[r2SCAN+rVV10] InZnS2 in No. 164: unit cell volume (Z = 2) = 172.9 Å³
[r2SCAN+U+rVV10] VCsO2 in No. 122: unit cell volume (16 atoms) = 293.9 Å³
[r2SCAN+rVV10] NiAgTe in F-43m: unit cell volume (12 atoms) = 223.7 Å³, volume per atom = 18.65 Å³
[r2SCAN meta-GGA] Sn2Cu2Ni3Co in No. 69: unit cell volume (32 atoms) = 411.7 Å³
[r2SCAN meta-GGA] PdPtGe in P4/nmm: unit cell volume = 95.32 Å³, number of formula units Z = 2, volume per atom = 15.89 Å³
[GGA-PBEsol] In4PSb3 in No. 121: unit cell volume = 512.9 Å³, number of atoms in the cell = 16
[r2SCAN meta-GGA] RbAgF6 in R-3m: unit cell volume (hexagonal axes, Z = 3) = 383.8 Å³, volume per atom = 15.99 Å³
[PW91] gallium(III) phosphate (GaPO4) in No. 82: unit cell volume (Z = 2) = 178.4 Å³
[r2SCAN meta-GGA] MnVO4·H2O in No. 15: unit cell volume (Z = 4) = 400.3 Å³, volume per atom = 11.12 Å³
[CHGNet 0.3.0 (machine-learned potential)] Sr2HfMnO6 in P4/mmm (remark: not the ground state): unit cell volume = 130.4 Å³, number of atoms in the cell = 10, volume per atom = 13.04 Å³
[r2SCAN meta-GGA] Ga4SrSe7 in No. 15: unit cell volume = 1360 Å³, number of atoms in the cell = 48
[PET-MAD-S 1.6+D3(BJ) (machine-learned potential)] cinnabar (HgS) in P3221: unit cell volume (6 atoms) = 143.6 Å³